First-principles data

We ran HSE on CdSiN2 [Pna21] and found that its total magnetic moment is 0.00 μB per formula unit. When CaCdZnAs2 [P3m1] is calculated with r²SCAN, the total magnetic moment is 0.00 μB per formula unit. We ran r²SCAN on Li4Mo5O10 [P-1] and found that its total magnetic moment is 0.00 μB per formula unit. We ran r2SCAN+rVV10 on SnGeO [R-3m] and found that its total magnetic moment is 0.00 μB per formula unit. When PuRhGa [P-62m] is calculated with r²SCAN (remark: not the ground state), the total magnetic moment is 5.15 μB per formula unit. When Li2B2Se5 [Cmcm] is calculated with GGA-PBE, the total magnetic moment is 0.00 μB per formula unit. We ran r²SCAN on LiNi5 [P-62m] (remark: another spin order may be lower) and found that its total magnetic moment is 3.20 μB per formula unit. We ran r²SCAN on CuCN2 [Cmcm] and found that its total magnetic moment is 0.00 μB per formula unit. When Cs2KCrF6 [Fm-3m] is calculated with MS-B86bl, the total magnetic moment is 3.0 μB per formula unit. When TlBa2BiS4 [C2/m] is calculated with r2SCAN+rVV10, the total magnetic moment is 0.00 μB per formula unit. We ran HSE on Y2V2O7 [Fd-3m] and found that its total magnetic moment is 2.00 μB per formula unit. When hexagonal LiSrPO4 [P6_3] is calculated with r2SCAN+rVV10, the total magnetic moment is 0.00 μB per formula unit.